DFT results

## MgTe in F-43m, O on Te's site, in the growth that favours it most
r2SCAN+rVV10 with HSE06 band edges results
defect formation energy at the valence band maximum (q = +1): 2.19 eV
defect formation energy at the valence band maximum (q = 0): 2.37 eV
defect formation energy at the valence band maximum (q = -1): 5.21 eV
defect formation energy at the valence band maximum (q = -2): 8.64 eV

## Cu2HgSiTe2Se2 in C2, V_Te, in the growth regime where the defect forms most readily
r2SCAN+rVV10 with HSE06 band edges results
defect formation energy at the valence band maximum (q = +2): 1.93 eV
defect formation energy at the valence band maximum (q = +1): 2.43 eV
defect formation energy at the valence band maximum (q = 0): 1.47 eV
defect formation energy at the valence band maximum (q = -1): 1.97 eV
defect formation energy at the valence band maximum (q = -2): 2.94 eV

## Al2SiTe in I-42d, Te_Si, in the growth regime where the defect forms most readily
r2SCAN+rVV10 with HSE06 band edges results
remark: further charges may be stable
defect formation energy at the valence band maximum (q = +2): -0.97 eV
defect formation energy at the valence band maximum (q = +1): 0.47 eV
defect formation energy at the valence band maximum (q = 0): 2.02 eV

## Ba2BN2F in Pnma, F_N, 4c site (0.31, 0.25, 0.74), most favorable growth conditions for this defect
r2SCAN with HSE06 band edges results
defect formation energy at the valence band maximum (q = 0): 1.55 eV
defect formation energy at the valence band maximum (q = -1): 4.85 eV
defect formation energy at the valence band maximum (q = -2): 8.49 eV

## NASICON-type RbZr2(PO4)3, V_O, 36f site at (0.03, 0.2, 0.9), most favorable growth conditions for the defect
r2SCAN with HSE06 band edges results
defect formation energy at the valence band maximum (q = +2): -4.52 eV
defect formation energy at the valence band maximum (q = +1): -1.05 eV
defect formation energy at the valence band maximum (q = 0): 1.54 eV
defect formation energy at the valence band maximum (q = -1): 7.18 eV
defect formation energy at the valence band maximum (q = -2): 13.45 eV

## cuprite Cu2O, Li_Cu, in the growth regime where the defect forms most readily
r2SCAN with HSE06 band edges results
defect formation energy at the valence band maximum (q = 0): 0.32 eV

## Cd4SeS3 in Pmn21, Fe_Cd, 4b site (0.24, 0.66, 0.98), under growth conditions most favorable to the defect
r2SCAN+rVV10 with HSE06 band edges results
defect formation energy at the valence band maximum (q = +1): -0.74 eV
defect formation energy at the valence band maximum (q = 0): 0.34 eV
defect formation energy at the valence band maximum (q = -1): 3.07 eV

## Cu2MgO4 in I41/a, Al_Mg, reservoirs: phases into which the host would decompose
r2SCAN with HSE06 band edges results
defect formation energy at the valence band maximum (q = +1): -0.20 eV
defect formation energy at the valence band maximum (q = 0): 1.79 eV